Computed values

Calculations on holes in WMoSe4 in P-6m2 with HSE06 + SOC yield a Seebeck coefficient at 300 K (doping 1e+18 per cm³) of 480 μV/K, a Seebeck coefficient at 300 K (doping 1e+19 per cm³) of 285 μV/K, a Seebeck coefficient at 300 K (doping 1e+20 per cm³) of 116 μV/K and a Seebeck coefficient at 300 K (doping 1e+21 per cm³) of 25 μV/K.